TiW2C2 in Immm
functional: optB86b-vdW
V/N: 11.7 Å³/atom

Lu3Pd4 in R-3
functional: linear response in r2SCAN
EPC constant λ calculated with r2SCAN: 0.24

V4Cr in I4/m
functional: GGA-PBEsol
wavenumber of the lowest-lying optical phonon at the Brillouin zone centre (negative if imaginary): 206.1 cm^-1

tetragonal AuNbHf₂ in P4/mmm, no. 123
functional: r²SCAN
imaginary dielectric function ε_2 (interband only) at 3 eV: 13
imaginary dielectric function ε_2 (interband only) at 5 eV: 11

orthorhombic MnTlCl₃ (001) in Pnma, no. 62, thickness t = 21.7 Å
functional: GGA-PBEsol
surface energy: 0.13 J m-2

Li2USeS2 in C2/m
functional: r²SCAN
zz component of the Se electric-field-gradient tensor in its principal axis system: 1.40 ×10²¹ V/m²
asymmetry parameter of the electric field gradient at Se: 0.32
zz component of the S electric-field-gradient tensor in its principal axis system: 1.10 ×10²¹ V/m²
asymmetry parameter of the electric field gradient at S: 0.50
size of the S NMR quadrupolar coupling C_Q: 1.84 MHz
highest pure quadrupole resonance frequency of sulfur: 0.959 MHz

tetragonal SnHgTl₂Te₄ in I-42m, no. 121, valence-band holes
functional: HSE06 with spin–orbit coupling
thermoelectric power at 900 K and a carrier density of 1e+18 cm⁻³: -140 μV K⁻¹
thermoelectric power at 900 K and a carrier density of 1e+19 cm⁻³: 140 μV K⁻¹
thermoelectric power at 900 K and a carrier density of 1e+20 cm⁻³: 166 μV K⁻¹
thermoelectric power at 900 K and a carrier density of 1e+21 cm⁻³: 81 μV K⁻¹

CoIrO4 in Cmmm
functional: r²SCAN
T_C: 471 K
T_MF: 592 K
asymptotic Curie temperature: 592 K
width of the magnon spectrum: 212 meV